r²SCAN run on Ti₂Cu in I4/mmm finished: % change in a per 1% change in cell volume = 0.33, percentage change in lattice constant c for a volume change of 1% = 0.33
PBEsol run on Ti2SnC MAX phase in P63/mmc finished: magnetization M = 0.00 μ_B/atom
r²SCAN+rVV10 run on B2 YAg(111) with a 413 MAX phase AlTi₄N₃(0001) overlayer finished: work of separation (WoS) = 3.11 J/m2, shortest film–substrate distance = 2.78 Å, ΔΦ (AlTi₄N₃ relative to YAg) = 1.50 eV
r²SCAN+rVV10 run on P-3m1 HfSe2(0001) on Fm-3m CeO2(111) finished: work of separation (WoS) = 0.427 J/m2, shortest film–substrate distance = 3.41 Å, interfacial dipole = -0.449 eV
r²SCAN run on Pd₃AuB in Amm2 finished: shortest Pd–B bond length = 2.01 Å, shortest Au–B bond length = 2.21 Å
r²SCAN shifted to the HSE06 gap run on RbKGa3 in I4/mmm finished: long-wavelength limit of the optical refractive index n∞ = 3.96, electronic part of the relative permittivity (εel) = 15.7, n at 589 nm = 4.33, long-wavelength Δn = 0.322, birefringence (λ = 589 nm) = 0.849, direct absorption onset at α = 1 μm⁻¹ = 0.86 eV
r²SCAN run on Sc₄Au₅Al in P4/mmm finished: width of the energy range where the principal components of Re ε differ in sign = 0.00 eV, average interband ε₂ between 800 and 2500 nm = 32
r²SCAN + spin-orbit coupling run on Tb(HCO2)3 in R3m, electrons finished: Seebeck coefficient (1e+18 cm⁻³ doping, 300 K) = -586 μV/K, Seebeck coefficient (1e+19 cm⁻³ doping, 300 K) = -389 μV/K, Seebeck coefficient (1e+20 cm⁻³ doping, 300 K) = -200 μV/K, Seebeck coefficient (1e+21 cm⁻³ doping, 300 K) = -62 μV/K
r²SCAN with HSE06 band edges run on zincospiroffite (Zn₂Te₃O₈), C at the O position (CO), Wyckoff site 8f, x = 0.24, y = 0.52, z = 0.46 (remark: further charges may be stable) finished: (4+/2+) transition level above the valence band = 1.59 eV, (4+/2+) transition level below the conduction band = 3.16 eV
r²SCAN+U run on CrP2O7 in C2 finished: product of resistivity and electron mean free path along the least favourable axis = 295 ×10⁻¹⁶ Ω m², spin polarisation of the current = 100 %
r²SCAN+rVV10 run on Cs₂BaHgBr₆ in P2₁/c finished: heat of formation = -1.71 eV per atom
r²SCAN+D3(BJ) run on C₁₆H₆N₄O₄ in P2₁, pressure: 6 GPa finished: lowest Γ-point phonon frequency excluding acoustic modes (imaginary reported as negative) = 48.43 cm⁻¹